Ag5GaAs (space group P4/mmm) was studied in PBEsol, where its cell volume V equals 124.8 Å³ and its number of formula units Z equals 1. Within LDA, SnSi4 (space group C2/m, monoclinic) is found to have a cell volume V of 441.3 Å³, a number of formula units Z of 4 and a volume per atom of 22.07 Å³.